First-principles data

Crystal; Space group; System; Functional; Remark; Result
MgLi2SiSe4; I-4; -; DFT (r2SCAN); -; net magnetization 0.00 μ_B/atom
As4Se2S3; C2/c; -; r²SCAN+D3(BJ); -; "lowest photon energy hν with α ≥ 10 μm⁻¹ 1.763 eV; R at 589 nm 35.01 %; n(589 nm) 3.663; n(193 nm) 1.937; extinction coefficient at 193 nm 1.772"
GdTi0.25Al0.75O3; Pnma; substitutionally disordered alloy; r²SCAN+U; -; "mean nearest-neighbor Ti–O bond distance 2.02 Å; mean nearest-neighbor Al–O bond distance 1.92 Å"
MgHg2Zn3Te6 (magnesium mercury zinc telluride); P3m1; -; PET-OMAD-S+D3(BJ) (machine-learned potential); -; formation enthalpy -0.27 eV atom⁻¹
ErO2H2Br; P2_1/m; -; r²SCAN+rVV10; -; "first-neighbor distance r(O–H) 0.97 Å; first-neighbor distance r(Er–O) 2.28 Å; first-neighbor distance r(H–Br) 2.60 Å"
spinel MgSc2S4 (100) on a tetragonal BiOCl (001) substrate; -; -; r²SCAN+rVV10; -; "ideal work of separation (W_sep) 0.288 J/m2; shortest film–substrate distance 2.58 Å; interfacial dipole 1.81 eV"
LaIrAs (lanthanum iridium arsenide); I4_1md; biaxial ε_∥ = +1%, (100) plane; DFT (r2SCAN); -; "c 15.08 Å; density 10.07 g/cm^3; mean NN distance 2.717 Å; distance from arsenic to the closest atom in its first coordination shell 2.457 Å; longest As–neighbour distance in the first coordination sphere 2.485 Å; strain perpendicular to the (100) plane -1.186 %"
Ag3TiF7 (silver titanium fluoride); R3m; Bi_Ti center, sublattice concentration 1/4; DFT (PBEsol); -; "net μ_spin per cell 1 μ_B; largest atomic spin magnetic moment 0.122 μ_B"
LaNiO4; P-1; -; r²SCAN+U; -; separation of the two highest valence bands in the VBM spin channel 0.37 eV
stannite SnCdCu2Se4; -; -2% axial strain in the [100] direction; DFT (PBEsol); -; "E_strained − E_unstrained 1.045 meV atom⁻¹; longitudinal stress in uniaxial tension (+) or compression (−) -0.665 GPa"
huntite-type NdGa3B4O12; -; V_Nd center; hybrid DFT (HSE06); "further charges may be stable; 4f levels left out"; "charge-state transition level (1+/3-) referenced to the VBM 1.66 eV; charge-state transition level (1+/3-) under the CBM 4.98 eV"
HfO2; Pca21; Mg on Hf's site next to interstitial H; hybrid DFT (HSE06); "the host may rearrange around Mg_Hf–H_i(+2); a lower state of Mg_Hf–H_i(+2) may be missing; the host may rearrange around Mg_Hf–H_i(+1)"; "charge-state transition level (2+/1+) referenced to the VBM 0.50 eV; charge-state transition level (2+/1+) under the CBM 5.58 eV"
Mo-Mn-Co compound MoMnCo; Imma; -; DFT (r2SCAN); -; "zz component of the Mo electric-field-gradient tensor in its principal axis system -2.49 ×10²¹ V/m²; quadrupole asymmetry parameter for molybdenum 0.64; Mo quadrupolar coupling constant C_Q (absolute value) 1.32 MHz; maximum molybdenum nuclear quadrupole resonance (NQR) frequency 0.371 MHz; zz component of the Mn electric-field-gradient tensor in its principal axis system 2.04 ×10²¹ V/m²; quadrupole asymmetry parameter for manganese 0.38"
NbVMoO6 (niobium vanadium molybdenum oxide); C2/c; -; r²SCAN+U; -; "hole mass along an axis tilted 5° from [10−1] 2.1 m_e; effective hole mass along a direction tilted 25° from the normal to the b–c plane 3.2 m_e; m*_h,b 4.4 m_e"
Ti-Pt-Zn compound Ti6PtZn5; Cmmm; -; DFT (r2SCAN); -; net magnetization 0.00 μ_B/atom
Mn2NbSe6 (manganese niobium selenide); C2/m; -; r²SCAN+rVV10; -; "shear modulus 20.9 GPa; Young modulus 52.2 GPa; ν 0.25; density 5.72 g/cm^3; bulk modulus 30.5 GPa; universal elastic anisotropy index 2.3"